crystal & symmetry & theory & remark & result \\
\hline
tetragonal Sc$_{2}$CoIn & P4/mmm, tetragonal & r²SCAN & - & unit-cell volume (4 atoms) 76.44 Å³; volume per atom 19.11 Å³ \\
trigonal ordered In$_{0.5}$Al$_{0.5}$Sb & P3m1, trigonal & PET-OMAD-S (machine-learned potential) & - & unit cell volume (4 atoms) 126.8 Å³; volume per atom 31.71 Å³ \\
rhombohedral Bi$_{4}$Se$_{3}$ & R$\bar{3}$m, rhombohedral & SevenNet-0 (machine-learned potential) & doubtful: it relaxed to a cell whose proportions differ from the given one's by over 8% & unit-cell volume (hexagonal axes) 680.9 Å³; number of formula units Z 3 \\
YPd2ZnGa2 & P-3m1 & r²SCAN & - & volume of the unit cell 105.5 Å³; number of atoms in the cell 6 \\
Ti4GaS8 & F-43m & PBEsol & - & unit cell volume (Z = 4) 952.3 Å³ \\
rhombohedral BeHgS$_{2}$ & R3m, rhombohedral & PET-OMAD-S (machine-learned potential) & - & cell volume V (hexagonal axes) 229.4 Å³; number of atoms in the cell 12 \\
KNaMg2Bi2 & P4mm & r2SCAN+SOC & - & unit-cell volume 189.3 Å³; number of atoms in the cell 6; volume per atom 31.55 Å³ \\
trigonal Hf$_{3}$C$_{2}$ & P$\bar{3}$m1, trigonal & PBEsol & - & unit cell volume 72.77 Å³; number of atoms in the cell 5 \\
trigonal FeCoNi & P3m1, trigonal & PET-OMat-S (machine-learned potential) & - & volume of the unit cell 33.27 Å³; number of atoms in the cell 3 \\
Ba2Mg3Al & R-3m & r²SCAN & - & unit-cell volume (hexagonal axes, 18 atoms) 569.7 Å³; volume per atom 31.65 Å³ \\
RbHg4As3 & P4/mmm & PBE & - & unit cell volume 220.9 Å³; number of atoms in the cell 8 \\
tetragonal Ba$_{2}$Pd$_{4}$CuGe$_{3}$ & P$\bar{4}$m2, tetragonal & r²SCAN & - & unit-cell volume (10 atoms) 207.4 Å³ \\
trigonal Ga$_{2}$NP & P3m1, trigonal & rev-vdW-DF2 & - & conventional cell volume 181.9 Å³; number of atoms in the cell 12; volume per atom 15.16 Å³ \\
LaAu7Ga5 & Imm2 & r²SCAN & - & volume of the conventional unit cell (Z = 2) 474.8 Å³ \\
monoclinic NdTaO$_{4}$ & P2/c, monoclinic & r²SCAN & - & unit cell volume (Z = 2) 158.9 Å³; volume per atom 13.24 Å³ \\
orthorhombic ordered HgS$_{0.75}$Se$_{0.25}$ & Pmn2$_{1}$, orthorhombic & r2SCAN+D4 & - & unit cell volume (16 atoms) 425.4 Å³ \\
Li6RhIn & Amm2 & r²SCAN & - & unit cell volume (Z = 2) 260.2 Å³ \\
AgCrF6 & P-1 & r2SCAN+U+rVV10 & - & unit-cell volume 99.12 Å³; number of formula units Z 1 \\
rhombohedral Ca$_{3}$IrO$_{6}$ & R$\bar{3}$, rhombohedral & r²SCAN & - & unit-cell volume (hexagonal axes) 828.6 Å³; number of atoms in the cell 60; volume per atom 13.81 Å³ \\
trigonal V$_{2}$WI$_{12}$ & P$\bar{3}$1m, trigonal & r2SCAN+rVV10 & - & unit-cell volume 534.8 Å³; number of atoms in the cell 15 \\
monoclinic As$_{3}$Sb & Pm, monoclinic & LDA & - & cell volume V 91.48 Å³; number of formula units Z 1 \\
hexagonal Ag$_{3}$Al & P$\bar{6}$m2, hexagonal & r2SCAN+SOC & - & cell volume V 66.94 Å³; number of atoms in the cell 4 \\
La2HfO5 & Pnma & r²SCAN & - & conventional cell volume 524.5 Å³; number of formula units Z 4; volume per atom 16.39 Å³ \\
triclinic CoNi$_{4}$Cu$_{3}$ & P1, triclinic & PBEsol & - & unit-cell volume 85.68 Å³; number of formula units Z 1 \\